Sc5Ge3 [P6_3/mcm, hexagonal], at 600 K
functional: DFT (r2SCAN)
cubic forces at classical thermal displacements percent of harmonic: 21
four phonon percent of heat carrying phonons scattering: 14
tunnelling percent of conductivity: 10

Ru2ThSi2 [I4/mmm, tetragonal], (105) face
functional: r²SCAN+rVV10
work function: 3.71 eV